Calculated properties

MgHgCd2S4 (No. 121) was studied in phonons at Γ and the response to a field (r2SCAN+rVV10), where its low-frequency dielectric constant used as input to AMSET equals 10.0 and its effective polar optical phonon energy equals 28 meV.